## h-BN (No. 194), N-site Si
r2SCAN+rVV10 with HSE06 band edges results
E(0/−) - E_VBM: 3.02 eV
E_CBM - E(0/−): 2.50 eV

## Hf3ZrO8 (P-1), Dy on Zr's site
HSE06 results
remark: 4f levels left out
E(+/−) - E_VBM: 0.79 eV
E_CBM - E(+/−): 4.72 eV

## bixbyite In2O3 (No. 206), In vacancy neighboring O-site F
PBE0 results
remark: the host may rearrange around F_O–v_In(+1)
E(+/2−) - E_VBM: 2.19 eV

## cassiterite (SnO2), H interstitial defect neighboring the Sn vacancy
r2SCAN results
remark: the host may rearrange around v_Sn–H_i(0); v_Sn–H_i can rearrange into a lower defect
E(0/2−) - E_VBM: 0.91 eV

## Ge1 Nb2 O6 (No. 9), Ge-site Ga
HSE06 results
E(+/0) - E_VBM: 1.71 eV
E_CBM - E(+/0): 0.98 eV
E(0/−) - E_VBM: 1.86 eV
E_CBM - E(0/−): 0.83 eV

## Ti33.33O66.67 glass, Ti-site Ge, site-averaged
HSE06 results
remark: this method failed its lab check; a learned potential made the glass; the carrier often lies away from the defect
E(+/0) - E_VBM: 1.13 eV
E_CBM - E(+/0): 3.11 eV
E(0/−) - E_VBM: 3.53 eV
E_CBM - E(0/−): 0.71 eV
E(−/2−) - E_VBM: 3.85 eV

## double perovskite La2ZnTiO6, Zn-site Li
r2SCAN with HSE06 band edges results
E(+/−) - E_VBM: 0.40 eV
E_CBM - E(+/−): 4.29 eV

## zincite (ZnO), Li interstitial defect neighboring O-site N
PBE0 results
E(+/0) - E_VBM: 1.17 eV